First-principles data

r²SCAN gives BiScO₄ (Cmmm) an E above hull of 22 meV atom⁻¹, an E_coh of 5.08 eV atom⁻¹, a crystal density of 6.83 g/cm³ and a SOC-corrected formation energy of -2.059 eV atom⁻¹.

r²SCAN+rVV10 predicts that ordered Rb₁.₅Na₀.₅AgBi (Pm) has an E above hull of 31 meV atom⁻¹, an E_coh of 2.23 eV atom⁻¹, a crystal density of 5.30 g/cm³ and a SOC-corrected formation energy of -0.339 eV atom⁻¹.

r²SCAN gives Rb₂KRuO₄ (C2) an E above hull of 45 meV atom⁻¹, an E_coh of 3.91 eV atom⁻¹ and a crystal density of 3.91 g/cm³.

r²SCAN+U gives Mn₃Sn₃Te₂O₁₆ (Cm) an E above hull of 140 meV atom⁻¹, a crystal density of 5.57 g/cm³ and a SOC-corrected formation energy of -1.599 eV atom⁻¹.

r²SCAN+U+rVV10 gives Cu2Mg2(PO4)2(OH)2·5H2O (C2/c) an E above hull of 0.0 meV atom⁻¹ and a crystal density of 2.85 g/cm³. In experiments on Cu2Mg2(PO4)2(OH)2·5H2O (C2/c), the density is 2.74 g/cm³ (nissonite, calculated from unit cell, X-ray).

r²SCAN+rVV10 predicts that Nb₃ICl₇ (P3m1) has an E above hull of 15 meV atom⁻¹, an E_coh of 4.33 eV atom⁻¹, a crystal density of 3.94 g/cm³ and a SOC-corrected formation energy of -1.513 eV atom⁻¹.

r²SCAN predicts that Bi₆MgO₄(AsO₄)₄ (P-1) has an E above hull of 0.0 meV atom⁻¹, an E_coh of 4.22 eV atom⁻¹, a crystal density of 7.10 g/cm³ and a SOC-corrected formation energy of -1.429 eV atom⁻¹.

r²SCAN+U gives Zn₂CrTa₂O₈ (C2/c) an E above hull of 76 meV atom⁻¹, a crystal density of 7.53 g/cm³ and a SOC-corrected formation energy of -2.533 eV atom⁻¹.

r²SCAN+rVV10 predicts that Ba₂CdS₂I₂ (I4/mmm) has an E above hull of 14 meV atom⁻¹, an E_coh of 3.94 eV atom⁻¹, a crystal density of 5.08 g/cm³ and a SOC-corrected formation energy of -1.817 eV atom⁻¹.

r²SCAN gives ordered Cs₀.₁₂₅Rb₀.₅K₀.₃₇₅F (R-3m) an E above hull of 19 meV atom⁻¹, an E_coh of 3.70 eV atom⁻¹ and a crystal density of 3.56 g/cm³.

r²SCAN+rVV10 gives Cs₂Np₂SnSe₆ (C2/m) an E above hull of 37 meV atom⁻¹, an E_coh of 4.25 eV atom⁻¹ and a crystal density of 5.69 g/cm³.

r²SCAN gives SrGe₂F₆ (C2/c) an E above hull of 87 meV atom⁻¹, an E_coh of 4.52 eV atom⁻¹ and a crystal density of 3.40 g/cm³.

r²SCAN+rVV10 predicts that Ba11Ta6S26 (P1) has an E above hull of 22 meV atom⁻¹, an E_coh of 5.46 eV atom⁻¹, a crystal density of 5.04 g/cm³ and a SOC-corrected formation energy of -1.868 eV atom⁻¹.

r²SCAN gives SrYAgS₃ (Pnma) an E above hull of 25 meV atom⁻¹, an E_coh of 4.80 eV atom⁻¹ and a crystal density of 4.48 g/cm³.

r²SCAN gives HgAs₂O₆ (P-31m) an E above hull of 0.0 meV atom⁻¹, an E_coh of 3.72 eV atom⁻¹, a crystal density of 7.16 g/cm³ and a SOC-corrected formation energy of -1.130 eV atom⁻¹.

r²SCAN+U+rVV10 gives Mn2(TeO3)Br2 (P21/m) an E above hull of 11 meV atom⁻¹, a crystal density of 4.94 g/cm³ and a SOC-corrected formation energy of -1.434 eV atom⁻¹.

r²SCAN+rVV10 predicts that C₄₀H₂₀F₈N₄O₈ (P-1) has an E above hull of 297 meV atom⁻¹, an E_coh of 5.44 eV atom⁻¹ and a crystal density of 1.76 g/cm³.

r²SCAN+U gives Ca₂NpVO₆ (P2₁/c) an E above hull of 87 meV atom⁻¹ and a crystal density of 6.09 g/cm³.

r²SCAN+U predicts that Bi2Fe2Al2O9 (Pbam) has an E above hull of 19 meV atom⁻¹, a crystal density of 6.20 g/cm³ and a SOC-corrected formation energy of -2.094 eV atom⁻¹.

r²SCAN gives KCaBe₂(BO₃)₂F (P-31c) an E above hull of 0.0 meV atom⁻¹, an E_coh of 6.11 eV atom⁻¹ and a crystal density of 2.78 g/cm³.

r²SCAN predicts that Bi₂O₂S (P-3m1) has an E above hull of 40 meV atom⁻¹, an E_coh of 3.64 eV atom⁻¹, a crystal density of 8.66 g/cm³ and a SOC-corrected formation energy of -0.821 eV atom⁻¹.

r²SCAN gives K₄MgU₃O₁₂ (Im-3m) an E above hull of 16 meV atom⁻¹, an E_coh of 5.75 eV atom⁻¹, a crystal density of 5.94 g/cm³ and a SOC-corrected formation energy of -3.008 eV atom⁻¹.

r²SCAN+U gives Ce₂FeO₅ (Pnma) an E above hull of 53 meV atom⁻¹ and a crystal density of 5.97 g/cm³.

r²SCAN+U+rVV10 predicts that CsMnPuI6 (P312) has an E above hull of 57 meV atom⁻¹, a crystal density of 4.52 g/cm³ and a SOC-corrected formation energy of -1.245 eV atom⁻¹.

r²SCAN gives LiCu₃ZrS₄ (P-43m) an E above hull of 66 meV atom⁻¹, an E_coh of 4.36 eV atom⁻¹ and a crystal density of 3.96 g/cm³.

r²SCAN+rVV10 predicts that In₂Se₃ (R-3) has an E above hull of 42 meV atom⁻¹, an E_coh of 3.31 eV atom⁻¹ and a crystal density of 5.95 g/cm³. Experimentally, In2Se3 (P63/mmc) has a density of 5.67 g/cm³. Experimentally, In2Se3 (phase not stated) has a cohesive energy of 3.05 eV per atom (heats of formation).

r²SCAN+U predicts that RbTl₂NpBr₆ (P2₁/c) has an E above hull of 30 meV atom⁻¹ and a crystal density of 5.17 g/cm³.

r²SCAN+U gives Ra₂MoF₈ (C2/m) an E above hull of 40 meV atom⁻¹, a crystal density of 5.38 g/cm³ and a SOC-corrected formation energy of -3.503 eV atom⁻¹.

r²SCAN+U gives ZnSc₂VO₆ (P1) an E above hull of 45 meV atom⁻¹ and a crystal density of 4.58 g/cm³.

r²SCAN+rVV10 predicts that K2Na4BiSb (P-6m2) has an E above hull of 98 meV atom⁻¹, an E_coh of 1.93 eV atom⁻¹, a crystal density of 2.99 g/cm³ and a SOC-corrected formation energy of -0.458 eV atom⁻¹.

r²SCAN+U gives ScPuO₄ (R-3m) an E above hull of 57 meV atom⁻¹ and a crystal density of 8.39 g/cm³.

r²SCAN+rVV10 gives BaLaCuTe₂Se (Cmcm) an E above hull of 7 meV atom⁻¹, an E_coh of 4.69 eV atom⁻¹, a crystal density of 6.08 g/cm³ and a SOC-corrected formation energy of -1.639 eV atom⁻¹.